rock-salt CaO (Fm3̄m) was studied in revTPSS, where its calculated smallest direct gap equals 4.095 eV. In the lab, CaO (Fm-3m) shows a smallest direct gap of 6.88 eV (NaCl type, single crystal, 2 K, direct gap at X point).
Within r²SCAN, Ba₂Pd₁₂In₅ (R3̄m) is found to have a density of 9.57 g/cm³, a cohesive energy of 3.92 eV/atom and a states at Fermi level of 0.32 per eV per atom.